Calculated properties

Formula  Space group  System  Functional  Remark  Result
glassy La21.6Y9.6Al8.8O60  -  -  r²SCAN+rVV10  a learned potential made the glass  vibrational entropy at 300 K 2.74 k_B per atom; zero-point energy 59.6 meV/atom
Rh3Ga  Imm2  -  r²SCAN  -  energy above hull 68 meV/atom; cohesive energy 5.09 eV/atom; states at Fermi level 0.97 per eV per atom; unenhanced Sommerfeld coefficient 9.12 mJ/(mol K²); density 11.42 g/cm³
TbTiSi  P4/nmm  -  r²SCAN+DMFT at 600 K with a fixed double counting  4f levels left out  magnetic ions' share of the states at the poorer edge of the gap by DMFT, taken as 0 if there is no gap or a wide band sets it 0.00 %; electronic heat capacity coefficient by DMFT 10.29 mJ/(mol K²)
monoclinic intermetallic Co2Rh3NiAl6  Pm, #6  -  PBEsol+DMFT  -  electronic heat capacity coefficient γ 15.02 mJ/(mol K²)
monoclinic La2SiO5  -  -  r²SCAN  -  isochoric heat capacity (50 K) 28.8 J/(mol K); isochoric heat capacity (100 K) 70.4 J/(mol K); isochoric heat capacity (200 K) 121.6 J/(mol K); isochoric heat capacity (298 K) 149.6 J/(mol K); isochoric heat capacity (600 K) 182.4 J/(mol K); isochoric heat capacity (1000 K) 192.8 J/(mol K)
monoclinic nickel palladium silicide Ni3PdSi4  P21/m, #11  -  r²SCAN  -  volume at 300 K 12.79 Å³/atom; density at 300 K 6.41 g/cm³; static bulk modulus 175 GPa; bulk modulus at 0 K 171 GPa; bulk modulus at 300 K 167 GPa; heat capacity at constant pressure at 300 K 180.8 J/(mol K)
SrRh2SiGe  Fmm2  Fmm2 order  PBEsol+DMFT  -  electronic heat capacity coefficient γ 3.330 mJ/(mol K²)
monoclinic Li4FeSi2O7  Cc, #9  -  a learned potential, harmonic, on a structure that the potential relaxed and DFT didn't  -  ratio of the lowest phonon gap's upper edge to its lower (1 if there is no gap) by a learned potential 1.12; zero-point energy by a learned potential 87.2 meV per atom; vibrational entropy at 298 K by a learned potential 196 J/(mol K)
Heusler LuPd2In  -  -  r²SCAN  -  isochoric heat capacity (50 K) 52.4 J/(mol K); isochoric heat capacity (100 K) 82.8 J/(mol K); isochoric heat capacity (200 K) 95.2 J/(mol K); isochoric heat capacity (298 K) 97.6 J/(mol K); isochoric heat capacity (600 K) 99.2 J/(mol K); isochoric heat capacity (1000 K) 99.6 J/(mol K)
tetragonal intermetallic URuGa5  P4/mmm, #123  -  r²SCAN  -  energy above hull 0.0 meV/atom; cohesive energy 4.14 eV/atom; states at Fermi level 0.54 per eV per atom; unenhanced Sommerfeld coefficient 8.89 mJ/(mol K²); density 9.03 g/cm³; formation energy with spin-orbit coupling -0.442 eV/atom
orthorhombic intermetallic Mn5Pt  Cmmm, #65  -  PBEsol+DMFT  -  electronic heat capacity coefficient γ 72.30 mJ/(mol K²)
amorphous cobalt-boron-phosphorus (77 at.% Co, 12 at.% B and 11 at.% P)  -  -  r²SCAN  a learned potential made the glass  vibrational entropy at 300 K 3.12 k_B per atom; zero-point energy 46.3 meV/atom
TaGa3  I4/mmm  -  r²SCAN  -  energy above hull 5 meV/atom; cohesive energy 4.32 eV/atom; states at Fermi level 0.16 per eV per atom; unenhanced Sommerfeld coefficient 1.52 mJ/(mol K²); density 10.41 g/cm³; formation energy with spin-orbit coupling -0.199 eV/atom
glassy tungsten-nitrogen (67 at.% W and 33 at.% N)  -  -  r²SCAN  a learned potential made the glass  states at Fermi level 0.45 per eV per atom; bare Sommerfeld coefficient 1.3 ×10⁻⁴ k_B/K per atom
Cu9In4 in which antimony replaces 2 of 16 indium atoms  -  -  r²SCAN  -  volume change on forming from the elements -9.90 %; heat of formation 0.00411 eV/atom; energy above competing phases 0.053 eV/atom
Nb2MoTe6  C2/m  -  r²SCAN+rVV10  -  energy above hull 33 meV/atom; cohesive energy 4.28 eV/atom; states at Fermi level 0.30 per eV per atom; unenhanced Sommerfeld coefficient 6.30 mJ/(mol K²); density 7.18 g/cm³; formation energy with spin-orbit coupling -0.430 eV/atom
hexagonal radium calcium arsenide RaCaAs2  P-6m2, #187  -  r²SCAN+rVV10  -  energy above hull 11 meV/atom; cohesive energy 3.72 eV/atom; states at Fermi level 0.016 per eV per atom; unenhanced Sommerfeld coefficient 0.16 mJ/(mol K²); density 5.29 g/cm³; formation energy with spin-orbit coupling -1.216 eV/atom
rhombohedral intermetallic CaPd4InSn2  R-3m, #166  -  r²SCAN  -  energy above hull 69 meV/atom; cohesive energy 4.03 eV/atom; states at Fermi level 0.33 per eV per atom; unenhanced Sommerfeld coefficient 6.24 mJ/(mol K²); density 9.11 g/cm³; formation energy with spin-orbit coupling -0.593 eV/atom
SrPd2Zn3  P6/mmm  -  r²SCAN  -  energy above hull 0.0 meV/atom; cohesive energy 2.96 eV/atom; states at Fermi level 0.42 per eV per atom; unenhanced Sommerfeld coefficient 5.94 mJ/(mol K²); density 7.50 g/cm³
tetragonal CaMg2SbN  P4/mmm, #123  -  r²SCAN  -  vibrational entropy (50 K) 11.5 J/(mol K); vibrational entropy (100 K) 40.0 J/(mol K); vibrational entropy (200 K) 95.0 J/(mol K); vibrational entropy (298 K) 136.5 J/(mol K); vibrational entropy (600 K) 218.0 J/(mol K); vibrational entropy (1000 K) 280.5 J/(mol K)
rhombohedral intermetallic ScCoRh2Ga4  R-3m, #166  -  r²SCAN  -  energy above hull 100 meV/atom; cohesive energy 4.44 eV/atom; states at Fermi level 0.39 per eV per atom; unenhanced Sommerfeld coefficient 7.44 mJ/(mol K²); density 8.20 g/cm³
EuCu4Al8  I4/mmm  -  r²SCAN  -  energy above hull 0.0 meV/atom; cohesive energy 3.90 eV/atom; states at Fermi level 0.22 per eV per atom; unenhanced Sommerfeld coefficient 6.9 mJ/(mol K²); density 5.23 g/cm³
orthorhombic Sc3Sb2Se  Immm, #71  -  a learned potential, harmonic, at constant volume, without any electrons' part, on a structure that the potential relaxed and DFT didn't  -  harmonic heat capacity at 298 K by a learned potential 141.6 J/(mol K)
orthorhombic intermetallic Hf2NbRh6Zn3  Immm, #71  -  PBEsol+DMFT  -  electronic heat capacity coefficient γ 12.40 mJ/(mol K²)